stannite Cu2CdSnSe4, V_Sn defect | r2SCAN with HSE06 band edges | zero phonon line (hole capture at charge +1) 0.33 eV | relaxation energy (hole capture at charge +1) 0.11 eV | mean phonon energy (hole capture at charge +1) 14 meV | lower bound on the Huang Rhys factor (hole capture at charge +1) 7.9 | classical barrier to nonradiative capture (hole capture at charge +1) 0.10 eV | emission peak if radiative (hole capture at charge +1) 0.22 eV
Tl3Mn2PaS6 in C2/m | r²SCAN | distance to the next valence band of its spin 0.00 eV
Sc3Zr3RhTe2 in P-62m | r²SCAN | quadrupole coupling size (Zr) 20.6 MHz | highest NQR line (Zr) 5.58 MHz | field gradient Vzz (Rh) 13.6 ×10²¹ V/m² | field gradient's asymmetry (Rh) 0.00 | field gradient Vzz (Te) -8.55 ×10²¹ V/m² | field gradient's asymmetry (Te) 0.00
mercury cadmium gold oxide (HgCd2AuO4) in C2/m | r²SCAN | nearest neighbours (Au–O) 1.94 Å | nearest neighbours (Hg–O) 1.98 Å | nearest neighbours (Cd–O) 2.27 Å
intermetallic Ca2PdAu in Fm-3m, (110) face, thickness t = 5.0 Å | BEEF-vdW (remark: doubtful) | density of states within about 0.2 eV of the Fermi level 0.500 states/eV per atom
potassium neptunium vanadium sulfide (K4Np3VS8) in R-3m | r2SCAN+rVV10 | formation energy -1.78 eV/atom
Sn3SSe3Te2 in P3m1 | rev-vdW-DF2 | bulk modulus 30 GPa
RbPaOSe2 in P21/m | r2SCAN+rVV10 | electron mass (along b) 23 m_e | electron mass (at 3° from c) 24 m_e
silver cadmium indium selenide (AgCd2InSe4) in I-42m | r2SCAN+rVV10 shifted to the HSE06 gap | refractive index at long wavelengths 2.61 | electronic permittivity 6.80 | refractive index at 589 nm 2.77 | birefringence at long wavelengths 0.012 | birefringence at 589 nm 0.073 | onset of direct absorption at 1 per μm 1.28 eV
copper plutonium bromide (Cu2PuBr8) in C2/m | r2SCAN+rVV10 | magnetisation 0.14 T
CSi3 in Pmmn | HSEsol | calculated band gap 0.00 eV
intermetallic HfPd5Zn4 in P4/mmm | r²SCAN (remark: elastically unstable) | elastic constant (C11) 148 GPa | elastic constant (C12) 169 GPa | elastic constant (C13) 144 GPa | elastic constant (C33) 213 GPa | elastic constant (C44) 77.5 GPa | elastic constant (C66) 77.0 GPa